{"compound": "mercury selenide (HgSe)", "space_group": "Pnma", "method": "r²SCAN+rVV10", "volume of the conventional unit cell (8 atoms) [Å³]": 215.8}
{"compound": "ordered Cd0.25Zn0.75Te", "space_group": "R3m", "method": "BEEF-vdW", "volume of the conventional unit cell (hexagonal axes, 24 atoms) [Å³]": 765.8}
{"compound": "BaAgVO4", "space_group": "P-3m1", "method": "r²SCAN+U", "volume of the conventional unit cell (Z = 2) [Å³]": 220.9}
{"compound": "MgScHf intermetallic", "space_group": "P3m1", "method": "PBEsol+SOC", "volume of the conventional unit cell [Å³]": 67.18, "number of formula units Z": 1}
{"compound": "platinum oxide (PtO2)", "space_group": "P2_1/c", "method": "r²SCAN+rVV10", "volume of the conventional unit cell [Å³]": 180.9, "number of formula units Z": 6}
{"compound": "Rb2PdTe2", "space_group": "Immm", "method": "r²SCAN+rVV10", "volume of the conventional unit cell [Å³]": 346.7, "number of formula units Z": 2}
{"compound": "B2 CsBr", "method": "optB86b-vdW", "volume of the conventional unit cell (2 atoms) [Å³]": 77.44}
{"compound": "C10H6BrNO2", "space_group": "P-1", "method": "r²SCAN+rVV10", "volume of the conventional unit cell [Å³]": 455.6, "number of formula units Z": 2, "volume per atom [Å³]": 11.39}
{"compound": "CoPS3", "space_group": "C2/m", "method": "rVV10", "volume of the conventional unit cell [Å³]": 362.4, "number of atoms in the cell": 20}
{"compound": "ZnSiP2", "space_group": "C2", "method": "DFT-r2SCAN", "volume of the conventional unit cell [Å³]": 150.9, "number of formula units Z": 2}
{"compound": "silver lanthanum oxide (AgLaO2)", "space_group": "P6_3/mmc", "method": "DFT-r2SCAN", "volume of the conventional unit cell (8 atoms) [Å³]": 128.5}
{"compound": "PtRh", "space_group": "R-3m", "method": "DFT-r2SCAN", "volume of the conventional unit cell (hexagonal axes) [Å³]": 87.11, "number of formula units Z": 3}
{"compound": "lithium palladium hydride (Li3PdH3)", "space_group": "P4/nmm", "method": "DFT-r2SCAN", "volume of the conventional unit cell (Z = 2) [Å³]": 131.5}
{"compound": "anti-Ruddlesden–Popper Ca4As2O", "method": "r²SCAN+rVV10", "volume of the conventional unit cell [Å³]": 313.2, "number of formula units Z": 2}
{"compound": "Pb3CdTe4", "space_group": "Pm-3m", "method": "r²SCAN+rVV10", "volume of the conventional unit cell (Z = 1) [Å³]": 261.8}
{"compound": "HfTaSi2C4", "space_group": "P3m1", "method": "MS-PBEl", "volume of the conventional unit cell [Å³]": 102.0, "number of formula units Z": 1, "volume per atom [Å³]": 12.74}